Formula & Symmetry & Theory & Result \\
\hline
orthorhombic TaFeGe & Pnma & DFT (PBEsol) & unit cell volume 164.9 Å³; number of formula units Z 4; volume per atom 13.74 Å³ \\
TiNb2N3 & P-3m1 & DFT (PBEsol) & unit cell volume (6 atoms) 60.59 Å³ \\